Simulation summary

We ran HSE06 hybrid DFT on Ag2NiGa2Te5 in C2 and found that its unit-cell volume is 600.0 Å³ and its number of atoms in the cell is 20.